Simulation summary

Q: What does HSE06 give for P substituting for Ge at the TiGe2(010)/Ge(001) interface (1.24·10¹⁴ at./cm²) (remark: an idealized interface; the same calculation in r2SCAN failed its lab check)?
A: The electron Schottky barrier height shift, doped minus undoped is -0.02 eV.